First-principles data

Q: What does DFT-PBEsol give for In4PAs3 in I212121?
A: The volume of the conventional unit cell is 874.7 Å³ and the number of formula units Z is 4.